First-principles data

r2SCAN+rVV10 with HSE06 band edges gives tetragonal SrHCl(001)/cubic SrS(100), coincidence cell 2 a VBM of SrHCl relative to SrS of -1.61 eV and a CBM of SrHCl relative to SrS of 0.0191 eV.